Formula  Space group  Method  Onset of direct absorption at 1 per μm [eV]  Calculated onset above band gap [eV]  Onset of direct absorption at 10 per μm [eV]  Direct absorption at 589 nm [per μm]  Efficiency of an ideal solar cell 0.5 μm thick by direct absorption [%]
orthorhombic ZnBrCl  Cmc2₁  r2SCAN+rVV10 shifted to the HSE06 gap  5.04  0.08  5.77  0.00  0.0
trigonal K₂TcF₆ (potassium hexafluorotechnetate(IV))  P3̄m1  r2SCAN shifted to the HSE06 gap  4.51  0.09  7.41  0.00  0.0